First-principles data

- Y$_{16}$Se$_{16}$F$_{15}$ in Pm: DFT (r2SCAN) conventional cell volume (Z = 1) 1030 Å³
- BeHg$_2$SeTe$_2$ in Imm2: DFT (r2SCAN) conventional cell volume 342.1 Å³, number of formula units Z 2
- intermetallic Pt$_3$AuZn$_2$ in P4/mmm: PET-MAD-S 1.6 (machine-learned potential) conventional cell volume (Z = 1) 89.76 Å³
- calcium copper arsenide (CaCuAs) in P6$_3$/mmc: PET-OMAD-S (machine-learned potential) conventional cell volume (6 atoms) 116.0 Å³